| crystal | space group | method | result |
|---|---|---|---|
| tetragonal Sr2RhAuN | P4/mmm | DFT-r2SCAN | cell volume 109.6 Å³; number of atoms in the cell 5 |
| rhombohedral Tl4Nd3TmS8 | R-3m | r²SCAN+rVV10 | unit cell volume (hexagonal axes, 48 atoms) 1294 Å³ |
| tetragonal La2CoBi4 | P-4m2 | DFT-r2SCAN | cell volume 211.6 Å³; number of atoms in the cell 7 |
| monoclinic ZrMoO5 | C2/c | DFT-r2SCAN | cell volume V (Z = 4) 461.7 Å³ |
| Ta2VN3 | P-62m | DFT-r2SCAN | conventional cell volume 64.92 Å³; number of formula units Z 1 |
| TiHf2NbS8 | Cmm2 | DFT-r2SCAN | unit cell volume 511.1 Å³; number of atoms in the cell 24 |
| Ga3InN4 | Pmmm | MACE-MPA-0 (machine-learned potential) | volume of the unit cell (8 atoms) 84.65 Å³ |
| monoclinic Ni3PdSi4 | P2_1/m | DFT-r2SCAN | conventional cell volume 202.4 Å³; number of formula units Z 2 |
| tetragonal AuB | P4/nmm | DFT-r2SCAN | unit cell volume 49.63 Å³; number of atoms in the cell 4 |
| orthorhombic Sr2GaSi | Amm2 | HSEsol | cell volume V (8 atoms) 229.6 Å³ |
| tetragonal In5Sb3As2 | I-4m2 | PET-OMat-S (machine-learned potential) | unit-cell volume 673.9 Å³; number of formula units Z 2; volume per atom 33.69 Å³ |
| HfTi4N5 | R-3m | DFT-r2SCAN | volume of the unit cell (hexagonal axes, 30 atoms) 297.9 Å³ |